With r2SCAN, we obtain for Ca2Pd8As in Amm2 a cell volume V (Z = 2) of 403.9 Å³.
With r2SCAN, we obtain for NbV2As3 in Pmc21 a cell volume V of 197.0 Å³, a number of atoms in the cell of 12 and a volume per atom of 16.42 Å³.
With HSE06+D3, we obtain for Sb3AsS6 in Pmc2_1 a cell volume V of 445.2 Å³ and a number of formula units Z of 2.
With LAK, we obtain for BaCa2Bi2 in P-3m1 a cell volume V of 214.6 Å³ and a number of formula units Z of 1.